1. rhombohedral nickel phosphorus trisulfide (R-3), at T = 600 K: r2SCAN+rVV10 upper cut-off frequency enclosing 50% of the integrated spectral thermal conductivity κ(ω) 64 cm-1, upper cut-off frequency enclosing 90% of the integrated spectral thermal conductivity κ(ω) 123 cm-1